First-principles data

r2SCAN+rVV10 run on triclinic C₁₁H₁₀BrF₃N₂O₃S (P1̄) finished: unit cell volume = 682.6 Å³, number of atoms in the cell = 62
DFT-r2SCAN run on rhombohedral Y₂Mg₃O₆ (R3m) finished: unit cell volume (hexagonal axes) = 451.0 Å³, number of atoms in the cell = 33, volume per atom = 13.67 Å³
SevenNet-0 (machine-learned potential) run on LaGaSn (P6/mmm) finished: unit cell volume (Z = 2) = 162.7 Å³
DFT-r2SCAN run on Be6ZnS2Se5 (R3m) finished: unit cell volume (hexagonal axes) = 720.4 Å³, number of formula units Z = 3
r2SCAN+U run on monoclinic NiY₂SiO₆ (P2₁/c) finished: unit cell volume = 491.2 Å³, number of formula units Z = 4
PBE+U run on orthorhombic Mn₃SnAg₂O₈ (Cmc2₁) finished: unit cell volume (Z = 4) = 697.2 Å³
DFT-r2SCAN run on Zr6Pd5Au (C2/m) finished: unit cell volume = 443.5 Å³, number of atoms in the cell = 24, volume per atom = 18.48 Å³
LAK run on Mg2ZnP2 (P21/m) finished: unit cell volume = 191.0 Å³, number of atoms in the cell = 10
PET-OMat-S (machine-learned potential) run on trigonal Fe₈WMoZr₂ (P3m1) finished: unit cell volume = 158.9 Å³, number of formula units Z = 1, volume per atom = 13.24 Å³
DFT-HSE06 run on tetragonal Zr₄Mg₅ (I4/mmm) finished: unit cell volume = 409.8 Å³, number of atoms in the cell = 18
DFT-HSE06 run on Ta4SnC2As (P-6m2) finished: unit cell volume = 118.8 Å³, number of atoms in the cell = 8
SCAN run on rhombohedral BiSc₃O₆ (R3) finished: unit cell volume (hexagonal axes) = 379.6 Å³, number of atoms in the cell = 30